DFT results

Within HSE06, ScGeIO6 [P312] (on the lattice of ScPbIO6) is found to have a calculated band gap of 3.40 eV.